Calculated properties

Calculations on In4S3 (Pnnm, orthorhombic) with r2SCAN yield a unit cell volume (28 atoms) of 777.0 Å³. With PBEsol, we obtain for Zr4NiGa (I422) a cell volume V (12 atoms) of 223.9 Å³. Calculations on Co2HfSiGe (Cmcm) with N12 yield a volume of the conventional unit cell of 268.2 Å³ and a number of atoms in the cell of 20. With r2SCAN+rVV10, we obtain for Li3PS4 (P63mc) a conventional cell volume of 310.7 Å³ and a number of formula units Z of 2. With r2SCAN, we obtain for Ga2AlPAs2 (Imm2) a conventional cell volume of 263.5 Å³ and a number of formula units Z of 2. Calculations on Ge2SbGaTe5 (P3m1, trigonal) with LDA yield a volume of the unit cell of 237.1 Å³, a number of atoms in the cell of 9 and a volume per atom of 26.35 Å³. Calculations on ordered Hf0.5Zr0.5Au (P4mm, tetragonal) with r2SCAN yield a unit cell volume (4 atoms) of 78.44 Å³. With BEEF-vdW, we obtain for In3AlAs3Sb (Pmm2, orthorhombic) a unit cell volume of 239.8 Å³ and a number of formula units Z of 1. Calculations on Na5ReO6 (C2/m, monoclinic) with r2SCAN yield a unit cell volume of 283.9 Å³, a number of atoms in the cell of 24 and a volume per atom of 11.83 Å³. With r2SCAN, we obtain for Mn3Zn3B (Fd-3m, cubic) a unit cell volume (Z = 16) of 1441 Å³. Calculations on BaRh (Cmcm, orthorhombic) with r2SCAN yield a unit-cell volume (8 atoms) of 243.7 Å³ and a volume per atom of 30.46 Å³. With CHGNet 0.3.0 (machine-learned potential), we obtain for α-B (R-3m) a unit cell volume (hexagonal axes) of 263.1 Å³, a number of atoms in the cell of 36 and a volume per atom of 7.309 Å³. With r2SCAN+D3(BJ), we obtain for YGa4N5 (C2/m) a volume of the conventional unit cell (Z = 2) of 208.7 Å³. With r2SCANh, we obtain for K3Mg4Se4Br3 (Pmc21, orthorhombic) a cell volume V of 838.9 Å³, a number of atoms in the cell of 28 and a volume per atom of 29.96 Å³. With r2SCAN, we obtain for Li2CaMgCl6 (R3, rhombohedral) a cell volume V (hexagonal axes, 30 atoms) of 649.2 Å³. With MS0, we obtain for HfIr2Zn (Fm-3m, cubic) a cell volume (Z = 4) of 240.0 Å³. Calculations on TlPbTe2F2 (P21/m, monoclinic) with r2SCAN+rVV10 yield a unit cell volume (Z = 2) of 325.7 Å³. With rVV10, we obtain for In4P3N (P-43m, cubic) a unit cell volume (Z = 1) of 190.6 Å³. With PBE, we obtain for Mn2NiAu (P4/mmm, tetragonal) a unit cell volume (4 atoms) of 57.97 Å³. Calculations on ordered Cd0.5Zn0.5Te (P3m1, trigonal) with PBEsol yield a cell volume V (12 atoms) of 371.9 Å³. Calculations on Ca4PSbO (I4mm, tetragonal) with SevenNet-l3i5 (machine-learned potential) yield a unit cell volume (Z = 2) of 339.3 Å³. With PET-OMat-S (machine-learned potential), we obtain for thorium monoarsenide (Pm-3m, cubic) a unit-cell volume (Z = 1) of 48.97 Å³. With PET-OMATPES (a learned potential that was trained on r2SCAN), at its own relaxed structure and not DFT's, we obtain for c-diindium trioxide a cell volume V of 1054 Å³, a number of formula units Z of 16 and a volume per atom of 13.17 Å³. With SevenNet-l3i5 (machine-learned potential), we obtain for Cs3ErBr6 (Fm-3m, cubic) a conventional cell volume (40 atoms) of 1905 Å³. With PET-MAD-S 1.6 (machine-learned potential), we obtain for YHg2 (P6/mmm, hexagonal) a unit cell volume of 71.74 Å³, a number of atoms in the cell of 3 and a volume per atom of 23.91 Å³. Calculations on BaPdPtSb2 (I4/mmm, tetragonal) with r2SCAN yield a unit cell volume (Z = 4) of 494.0 Å³. Calculations on La8FeIn2 (C2/m, monoclinic) with r2SCAN yield a unit-cell volume (Z = 2) of 694.1 Å³ and a volume per atom of 31.55 Å³. With PBEsol, we obtain for ordered Cd0.75Zn0.25S (R3m, rhombohedral) a unit cell volume (hexagonal axes) of 560.6 Å³, a number of atoms in the cell of 24 and a volume per atom of 23.36 Å³. With r2SCAN+D3(BJ)-ATM, we obtain for Ge2H6O2Se (Cmcm) a conventional cell volume of 607.9 Å³ and a number of formula units Z of 4. Calculations on Cs12Ag5BiCuTa5Te20Se4 (F222, orthorhombic) with r2SCAN+rVV10 yield a unit cell volume (192 atoms) of 7511 Å³. Calculations on NaPaXe2Br6 (Fm-3m, cubic) with r2SCAN+rVV10 yield a unit cell volume of 1484 Å³, a number of atoms in the cell of 40 and a volume per atom of 37.09 Å³. Calculations on LiBe2SnGe (P4/nmm, tetragonal) with PBE yield a volume of the conventional unit cell of 164.5 Å³ and a number of atoms in the cell of 10.